Simulation summary

Compound; Space group; System; Theory; Remark; Result; observed
ScZr₃ intermetallic; P6̄m2, #187; on the lattice of YZr3; HSE; -; "N(E) within ~0.2 eV of E_F 0.778 states/eV per atom; mean carrier speed at the Fermi energy 3.088 10⁵ m/s"; -
4H-carborundum; -; Bᵢ migration, 1+ charge state; r²SCAN; -; "E_mig within the (0 0 1) plane 0.94 eV; three-dimensional diffusion barrier (upper limit) 1.52 eV"; -
ZrPdPt₄ intermetallic; C2/m, #12; -; r²SCAN; -; "d_NN(Pt–Pt) 2.80 Å; Zr–Pd nearest-neighbor distance 2.80 Å"; -
FeCo₂Al/Ge(001) interface; -; -; r2SCAN with HSE06 band edges; this method failed its lab check; "Schottky barrier Φ_n 0.64 eV; Schottky barrier Φ_p 0.01 eV"; -
iron cobalt germanide (Fe₃Co₄Ge); P4/mmm, #123; -; r2SCAN + spin-orbit coupling; -; "MAE density -0.072 MJ/m³; anisotropy energy E_ani -0.0060 meV per magnetic atom; spin magnetization 1.99 T"; -
Tl3PmCl6; P21/c; -; r2SCAN+rVV10; 4f moments left out; magnetic moment 0.00 μB per atom; -
rubidium yttrium fluoride (Rb₃YF₆); I4/mmm, #139; -; r²SCAN; -; "average Bader charge of Rb 0.92 e; average Bader charge of Y 2.36 e; average Bader charge of F -0.85 e"; -
yttrium copper silicide (Y₂CuSi₃); Fmmm, #69; -; r²SCAN; -; "average Bader charge of Y 1.65 e; average Bader charge of Cu -0.82 e; average Bader charge of Si -0.83 e"; -
C₉H₁₀HoN₃O₉; P1̄, #2; -; r2SCAN+rVV10; -; bulk modulus K 29 GPa; -
calcium iron tin fluoride (CaFeSnF₆); P4₂nm, #102; -; r2SCAN+U; -; "EFG V_zz (Ca) -0.82 ×10²¹ V/m²; EFG asymmetry parameter η at the Ca site 0.32; Ca quadrupolar coupling constant C_Q (absolute value) 0.805 MHz; highest nuclear quadrupole resonance frequency of calcium 0.171 MHz; EFG V_zz (Fe) 13.3 ×10²¹ V/m²; EFG asymmetry parameter η at the Fe site 0.29"; -
FeCa₂SbO₆; P2₁/m, #11; -; r2SCAN+U; -; "band gap pressure coefficient 3.9 meV/GPa; theoretical volumetric deformation potential of the energy gap -0.65 eV; theoretical direct-gap volume deformation potential a_V -0.65 eV; log-log slope of magnetic moment versus volume 0.02; bulk modulus B 166 GPa"; -
Nb5Cr4Fe; P4/mmm; -; r2SCAN + spin-orbit coupling; -; spin magnetization 0.16 T; -
heptascandium decachloride (Sc₇Cl₁₀); C2/m, #12; -; r²SCAN; -; "absolute difference between majority- and minority-spin VBM energies 0.07 eV; spin splitting between the conduction band edges 0.02 eV"; -
barium platinum sulfide (Ba₆Pt₂S); R3̄, #148; -; r²SCAN; -; "shear modulus 7.6 GPa; Young's modulus (Y) 19.7 GPa; ν 0.29; mass per unit volume 4.93 g/cm^3; bulk modulus B 15.8 GPa; universal anisotropic index 0.87"; -
tetragonal tin(II) oxide; -; -; r2SCANh; -; "theoretical lowest direct bandgap 2.86 eV; mass per unit volume 6.27 g/cm^3"; smallest direct gap = 2.5 eV, density = 6.45 g/cm³ (tP4)
PbFCl-type CaHBr(001) covered by rhombohedral GeSb₂Te₄(0001); -; -; r2SCAN+rVV10; -; "ideal work of separation (W_sep) 0.219 J m-2; shortest interatomic distance across the interface 3.81 Å; dipole-induced potential shift at the interface 0.0435 eV"; -
CuZrSiAs; P4/nmm, #129; -; r²SCAN; -; bulk modulus K 133 GPa; -
CuHfGeAs(112); P4/nmm, #129; -; r²SCAN; -; surface energy γ 1.23 J m-2; -
Hf₆Rh₇Ga₁₆ intermetallic; Fm3̄m, #225; -; r²SCAN; -; "number of electrons in occupied 5d states per Hf atom 3.1; DOS-weighted average of E − E_F over occupied Hf 5d states -2.17 eV; number of electrons in occupied 4d states per Rh atom 8.4; DOS-weighted average of E − E_F over occupied Rh 4d states -2.84 eV; number of electrons in occupied 4s states per Ga atom 1.0; DOS-weighted average of E − E_F over occupied Ga 4s states -7.29 eV"; -
P42/mmc PtS(101) on R-3m NaHF2(01-12); -; -; r2SCAN+rVV10; -; "ideal work of separation (W_sep) 0.39 J m-2; shortest interatomic distance across the interface 2.25 Å; dipole-induced potential shift at the interface 1.41 eV"; -
Na2In2SeS3; C2; -; r2SCAN+rVV10; -; cell volume per atom 26.5 Å³/atom; -
Sr2MgAg2; C2/m; -; r²SCAN; -; "plasma energy ħω_p 3.48 eV; v_F,rms 5.07 ×10⁵ m/s; interconnect figure of merit ρλ 22.4 ×10⁻¹⁶ Ω m²; lowest Drude plasma frequency 3.25 eV; ω_p,max 3.71 eV; product of resistivity and electron mean free path along the most favourable axis 20.3 ×10⁻¹⁶ Ω m²"; -
Y₂NiSn₃ intermetallic; Cm, #8; -; r²SCAN; -; average interband contribution to Im(ε) in the 800–2500 nm range 40; -
Zr₉In₂Sn intermetallic; P4/mmm, #123; -; r²SCAN; -; "ε_2^inter(3 eV) 14; ε_2^inter(5 eV) 6.0"; -